Calculated properties

YSc4Al2N7 [I4mm]; PET-MAD-S 1.6 (machine-learned potential); unit cell volume (Z = 2): 312.3 Å³; volume per atom: 11.15 Å³
Be2(BO3)(NO3) [P1]; r2SCAN+rVV10; unit cell volume (Z = 1): 105.5 Å³; volume per atom: 10.55 Å³
YHfZrTi [Cm]; PET-OMat-S (machine-learned potential); unit cell volume: 376.2 Å³; number of atoms in the cell: 16
BaNd2ZnS5 [I4/mcm]; r²SCAN; unit cell volume (36 atoms): 848.9 Å³
Zr2Sn [P63/mmc]; GGA-PBEsol; unit cell volume: 128.4 Å³; number of atoms in the cell: 6
Ti3Au [P4/mmm]; PET-OMat-S (machine-learned potential); unit cell volume: 68.52 Å³; number of atoms in the cell: 4; volume per atom: 17.13 Å³
Mg3Lu2Sc [P-3m1]; GGA-PBEsol; unit cell volume (6 atoms): 144.8 Å³; volume per atom: 24.13 Å³
PbCd2S2Se [P3m1]; LDA; unit cell volume: 166.7 Å³; number of formula units Z: 1
Nb3SeS8 [C2/m]; HSE06+D3(BJ); unit cell volume (Z = 2): 445.7 Å³; volume per atom: 18.57 Å³
Ca3Al [P63/mmc]; r²SCAN; unit cell volume: 254.2 Å³; number of atoms in the cell: 8; volume per atom: 31.78 Å³
Ca2GdO3 [P-3m1]; r²SCAN; unit cell volume: 83.88 Å³; number of formula units Z: 1
LaRh2Si2 [I4/mmm]; HSE; unit cell volume (Z = 2): 173.9 Å³